## Ag2ScInBr6 [R3]
PET-MAD-S 1.6 (machine-learned potential) results
volume: 29.8 Å³ per atom

## Cu2InAlSeS3 [P1]
r2SCAN results
remark: signs depend on the cell's orientation
second-harmonic coefficient (d32): -22.8 pm/V
second-harmonic coefficient (d22): -14.2 pm/V
second-harmonic coefficient (d31): 12.4 pm/V
second-harmonic coefficient (d23): -10.0 pm/V
second-harmonic coefficient (d33): -5.96 pm/V
second-harmonic coefficient (d16): -5.16 pm/V

## BaLaAuTe3 [Cmcm]
HSE06 + SOC results
undoped Seebeck coefficient with scattering by density of states (600 K): 542 μV/K
undoped Seebeck coefficient with scattering by density of states (900 K): 259 μV/K

## Sb3AsSe6 [P21/m], Sb monovacancy (V_Sb), site 2e at 0.43 0.25 0.86
HSE06 results
remark: further charges may be stable
transition level above valence band (+1/-3): 0.08 eV
transition level below conduction band (+1/-3): 0.31 eV

## kieserite (MgSO4·H2O)
r2SCAN+rVV10 results
depth of the self-trapped hole's level: 2.35 eV
hole self-trapping energy: 0.91 eV

## Ba4Mn3TiO12 [R-3m]
r2SCAN+U results
mean electron effective mass: 27.00 electron masses

## CaAl2O4 (calcium aluminum oxide) [P21/m], Mg atom occupying an Al lattice site (Mg_Al), site 2e at 0.35 0.25 0.87, in the growth that favours it most
r2SCAN with HSE06 band edges results
remark: further charges may be stable
formation energy with Fermi level in mid gap: -0.46 eV

## La3Ga2 intermetallic [I4/mmm], on the lattice of La3Cd2
HSE06 results
density of states within about 0.2 eV of the Fermi level: 0.810 states/eV per atom

## K4B10O15(OH)4 [C2/c]
r2SCAN results
elastic constant (C46): -6.1 GPa

## hexagonal BaCoO3, double counting: following, kelvin: 600
PBEsol+DMFT at 600 K results
magnetic ions' share of the states at the poorer edge of that gap: 0.00 %

## Nb12Sn3As [Pmmm]
r2SCAN results
states at the Fermi level per eV per atom of its element (Nb 4d): 1.37
states at the Fermi level per eV per atom of its element (Sn 5s): 0.033
states at the Fermi level per eV per atom of its element (Sn 5p): 0.31
states at the Fermi level per eV per atom of its element (As 4s): 0.031
states at the Fermi level per eV per atom of its element (As 4p): 0.16

## HfCu4Si2 (hafnium copper silicide) [P42/mnm]
r2SCAN results
quadrupole coupling size (Cu): 5.69 MHz
highest NQR line (Cu): 2.86 MHz
field gradient Vzz (Si): 1.64 ×10²¹ V/m²
field gradient's asymmetry (Si): 0.65

## NaCdVO4 [Cmcm]
HSE06 results
electronic permittivity: 3.46
refractive index: 1.86
birefringence: 0.048
reflectance below the gap: 0.090
electronic polarisability: 10.1 Å³ per formula unit

## LaSeF [P63/mmc], Se on F's site
r2SCAN with HSE06 band edges results
zero phonon line (electron capture at charge 0): 1.36 eV
relaxation energy (electron capture at charge 0): 0.96 eV
mean phonon energy (electron capture at charge 0): 22 meV
lower bound on the Huang Rhys factor (electron capture at charge 0): 43.6
classical barrier to nonradiative capture (electron capture at charge 0): 0.04 eV

## NbTaV intermetallic [Imma], +3% shear strain between [100] and [001]
r2SCAN results
lowest optical phonon at the zone centre (negative if imaginary): 95.81 cm⁻¹

## ZrTaNi2 [Amm2]
r2SCAN results
volume: 15.4 Å³ per atom

## Ba2NiRhIn6 intermetallic [R-3m]
r2SCAN results
mean Bader charge (Ba): 1.15 e
mean Bader charge (Ni): -0.59 e
mean Bader charge (Rh): -0.99 e
mean Bader charge (In): -0.12 e

## Be2InGa3Sn2As8 [P-4], donors: 5, acceptors: 5, bias: 0.3
HSE06 with spin-orbit coupling, on the junction's k-mesh results
calculated band gap of the junction's crystal, with spin-orbit coupling: 1.23 eV

## Mg2Cu–AlN(0001) interface
r2SCAN with HSE06 band edges results
remark: this method failed its lab check
electron barrier: 2.57 eV
hole barrier: 3.04 eV

## Re3Pd intermetallic [P63/mmc]
r2SCAN results
calculated band gap with spin-orbit coupling: 0.00 eV

## KYSiSe4 [P21]
r2SCAN+rVV10 results
energy above hull: 0.0 meV/atom
cohesive energy: 4.41 eV/atom
density: 4.08 g/cm³

## SrCaAg2F6 (strontium calcium silver fluoride) [P21/c]
r2SCAN results
field gradient Vzz (Ca): 1.74 ×10²¹ V/m²
field gradient's asymmetry (Ca): 0.19
quadrupole coupling size (Ca): 1.72 MHz
highest NQR line (Ca): 0.366 MHz

## hexagonal Mg(10-11) contact to SiC(110) [F-43m]
r2SCAN+rVV10 with HSE06 band edges results
remark: this method failed a lab check: a barrier's change between two metals on one substrate
electron barrier: 0.81 eV
hole barrier: 1.41 eV
experiment: Mg on SiC (6H): Schottky barrier for electrons = 0.33 eV ((000-1) face, n-type, C-face, as-deposited contact)

## CuNi5Br12 (copper nickel bromide) [C2/m]
r2SCAN+U+rVV10 results
other spins edge below the valence band top: 0.10 eV
other spins edge above the conduction band bottom: 1.77 eV